r²SCAN run on Ga2Si2S3O3 (P1), on the lattice of Al2Si2S3O3 finished: lowest ω_opt(Γ) (< 0 if imaginary) = 101.9 cm-1, mean high-frequency relative permittivity = 5.576, polarization-averaged long-wavelength refractive index = 2.361